Crystal; Symmetry; Theory; Result
InAs; Cmc21, no. 36; DFT-r2SCAN; cell volume V (8 atoms) 228.0 Å³
Ba2Cu2ThS5; C2/m, no. 12; DFT-r2SCAN; "cell volume V (20 atoms) 480.6 Å³; volume per atom 24.03 Å³"
CuAl4; I4/mmm, no. 139; DFT-PBEsol; "cell volume V 149.3 Å³; number of atoms in the cell 10"
Ag2CuAuGa8; I4/mmm; DFT-HSE06; "cell volume V 448.6 Å³; number of formula units Z 2"